Computed values

Task: estimate the HSEsol result for RbNaCdTe2 (P3m1).
Answer: total spin moment per formula unit 0.00 μB

Q: What does r2SCAN give for F1 Mo1 O3 Rb1 (P1)?
A: The total spin moment per formula unit is 0.00 μB.

Q: What does PBEsol give for BaIn6 (Cmmm)?
A: The total spin moment per formula unit is 0.00 μB.

Q: What does r2SCAN+U give for As1 Ni1 O4 (P2$_{1}$/c)?
A: The total spin moment per formula unit is 1.00 μB.

Task: estimate the r2SCAN result for SiClF$_{3}$ (silicon chloride trifluoride) (R3m).
Answer: total spin moment per formula unit 0.00 μB

Task: estimate the r2SCAN+rVV10 result for AgGeBr3 (R3c).
Answer: total spin moment per formula unit 0.00 μB

Q: What does r2SCAN give for Cu1 Fe4 Ti1 (F-43m)?
A: The total spin moment per formula unit is 8.66 μB.

Q: What does r2SCAN give for Ir1 Np1 Sn1 (P-62m) (remark: another spin order may be lower)?
A: The total spin moment per formula unit is 3.46 μB.

Q: What does r2SCAN+rVV10 give for GaHfSbO6 (Pc)?
A: The total spin moment per formula unit is 0.00 μB.

Task: estimate the r2SCAN result for LiMgCdIn (Pmn21).
Answer: total spin moment per formula unit 0.00 μB

Q: What does r2SCAN+rVV10 give for Ba3 F11 Ta1 (Cmcm)?
A: The total spin moment per formula unit is 0.00 μB.

Task: estimate the optB86b-vdW result for CaCu2S2 (P-3m1).
Answer: total spin moment per formula unit 0.00 μB

Task: estimate the r2SCAN result for C2 Cu1 Na1 O6 (R-3).
Answer: total spin moment per formula unit 2.0 μB

Q: What does LDA give for HgTaS2 (P-6m2)?
A: The total spin moment per formula unit is 0.00 μB.

Task: estimate the HSE06 result for K1 Te2 Y1 (R-3m).
Answer: total spin moment per formula unit 0.00 μB

Task: estimate the r2SCAN result for Ir2 P2 Pm1 (P4/nmm) (remark: 4f moments left out).
Answer: total spin moment per formula unit 0.00 μB